{"compound": "NH4(HBr)Br", "space_group": "Imm2", "method": "r2SCAN+rVV10", "N–H nearest-neighbor distance [Å]": 1.03, "H–Br nearest-neighbor distance [Å]": 1.51}
{"compound": "Li6FeV(CO3)2(PO4)2", "space_group": "No. 6", "method": "r2SCAN+U", "C–O nearest-neighbor distance [Å]": 1.28, "P–O nearest-neighbor distance [Å]": 1.52, "Li–O nearest-neighbor distance [Å]": 1.87, "Fe–O nearest-neighbor distance [Å]": 2.04, "V–O nearest-neighbor distance [Å]": 2.05}
{"compound": "La2TiCuAs2O2", "space_group": "No. 115", "method": "r²SCAN", "La–O nearest-neighbor distance [Å]": 2.38, "Cu–As nearest-neighbor distance [Å]": 2.51, "Ti–As nearest-neighbor distance [Å]": 2.51}
{"compound": "Sc4HfP5", "space_group": "No. 71", "method": "r²SCAN", "Hf–P nearest-neighbor distance [Å]": 2.63, "Sc–P nearest-neighbor distance [Å]": 2.64}
{"compound": "TiTa2Nb2B6", "space_group": "No. 65", "method": "r²SCAN", "minimum B–B interatomic distance [Å]": 1.74, "Ta–B nearest-neighbor distance [Å]": 2.36, "Nb–B nearest-neighbor distance [Å]": 2.39, "Ti–B nearest-neighbor distance [Å]": 2.43}
{"compound": "TaNiP", "space_group": "No. 11", "method": "r²SCAN", "Ni–P nearest-neighbor distance [Å]": 2.23, "Ta–P nearest-neighbor distance [Å]": 2.41}
{"compound": "AgCrSnSe2S2", "space_group": "No. 44", "method": "r²SCAN", "Cr–S nearest-neighbor distance [Å]": 2.45, "Ag–Se nearest-neighbor distance [Å]": 2.51, "Ag–S nearest-neighbor distance [Å]": 2.55, "Cr–Se nearest-neighbor distance [Å]": 2.55, "Sn–S nearest-neighbor distance [Å]": 2.57}
{"compound": "Y6Pd5Sn", "space_group": "No. 65", "method": "r²SCAN", "Y–Pd nearest-neighbor distance [Å]": 3.00, "Y–Sn nearest-neighbor distance [Å]": 3.13}
{"compound": "C7H12CuN5S3", "space_group": "No. 11", "method": "r2SCAN+rVV10", "N–H nearest-neighbor distance [Å]": 1.01, "C–H nearest-neighbor distance [Å]": 1.09, "C–N nearest-neighbor distance [Å]": 1.19, "C–S nearest-neighbor distance [Å]": 1.61, "Cu–N nearest-neighbor distance [Å]": 1.92}
{"compound": "LaAuO2", "space_group": "R-3m", "method": "r²SCAN", "Au–O nearest-neighbor distance [Å]": 2.00, "La–O nearest-neighbor distance [Å]": 2.44}
{"compound": "La2AuAl6Ge4", "space_group": "R-3m", "method": "r²SCAN", "Al–Ge nearest-neighbor distance [Å]": 2.55, "Au–Al nearest-neighbor distance [Å]": 2.58, "La–Ge nearest-neighbor distance [Å]": 3.10}
{"compound": "CsK2SbF6", "space_group": "No. 146", "method": "r²SCAN", "Sb–F nearest-neighbor distance [Å]": 2.04, "K–F nearest-neighbor distance [Å]": 2.55, "Cs–F nearest-neighbor distance [Å]": 2.92}
{"compound": "Tl2NiO4", "space_group": "Ima2", "method": "r2SCAN+U", "Ni–O nearest-neighbor distance [Å]": 2.01, "Tl–O nearest-neighbor distance [Å]": 2.27}
{"compound": "C30H24CoN8O10", "space_group": "No. 2", "method": "r2SCAN+rVV10", "O–H nearest-neighbor distance [Å]": 1.00, "N–H nearest-neighbor distance [Å]": 1.06, "C–H nearest-neighbor distance [Å]": 1.08, "C–O nearest-neighbor distance [Å]": 1.25, "minimum N–N interatomic distance [Å]": 1.26, "C–N nearest-neighbor distance [Å]": 1.34}
{"compound": "Mg6ZnGa2", "space_group": "No. 71", "method": "r²SCAN", "Mg–Ga nearest-neighbor distance [Å]": 2.79, "Mg–Zn nearest-neighbor distance [Å]": 2.79}
{"compound": "Sc4ZnAl3", "space_group": "R-3m", "method": "r²SCAN", "Sc–Zn nearest-neighbor distance [Å]": 2.87, "Sc–Al nearest-neighbor distance [Å]": 2.89}